## KYbAu2Sb2 (space group P-3m1)
r²SCAN+rVV10 results
theoretical bandgap energy: 0.00 eV

## NaTlF₄ (space group I4₁/amd)
r²SCAN, with polar phonons by Feynman's polaron results
Fröhlich polaron mass for electrons: 0.914 m0

## Pd₄PtSnP (112) surface (space group P4/mmm)
GGA-PBE results
E_ads(C) from DFT-PBE: 3.29 eV
CH₃ adsorption energy (PBE): 0.61 eV
PBE adsorption energy difference (C minus CH₃): 2.68 eV

## rock-salt yttrium monosulphide, 0.5 GPa
LDA (VWN) results
density of states within about 0.2 eV of the Fermi energy: 0.436 states/eV per atom
mean magnitude of the group velocity on the Fermi surface: 9.061 10⁵ m/s

## CaAuGa (space group Pnma)
GGA-PBE results
D_calc: 7.78 g/cm³
energy relative to competing phases: -56 meV atom⁻¹
cohesive energy (E_coh): 3.24 eV atom⁻¹
electronic DOS g(E_F): 0.45 per eV per atom

## Al2AsSb (space group P-4m2), +1.5% biaxial strain in the (001) plane, other dimensions held
GGA-PBEsol results
hole effective mass m_h* harmonically averaged over directions: 0.170 m0
elastic strain energy: 4.853 meV atom⁻¹
mean in-plane stress σ_∥ (positive = tensile): 1.951 GPa

## GaAl2As3 (space group Imm2)
r²SCAN+rVV10 results
remark: doubtful
CBM effective mass: 0.32 m0

## Cs₁₂Ag₆F₁₉ (space group P1)
HSE06 results
magnetic moment: 0.03 μB per atom

## SnI₂·2H₂O (space group I-4m2)
rev-vdW-DF2 results
magnetic moment: 0.00 μB per atom

## barium titanium oxide (space group Cmc2₁)
r²SCAN+rVV10 results
magnetic moment: 0.00 μB per atom

## CrFeAs2 (space group P21/m), double counting: fixed, kelvin: 600
PBEsol+DMFT at 600 K with a fixed double counting, paramagnetic results
paramagnetic DMFT band gap: 0.0 eV
DMFT persistent local moment: 2.7 μB
instantaneous on-site magnetic moment m_inst (DMFT): 3.18 μB

## CuInSe₂ with 10^18.6 lithium dopant atoms per cubic centimetre, synthesized at 550 °C with the anion share set to 1 and the copper share to 1
VASP (PBEsol) results
log10 of the hole concentration in cm⁻³: 20.83
log₁₀ of the concentration of compensating charges in cm⁻³: 19.38
dopant chemical potential relative to saturation: -0.533 eV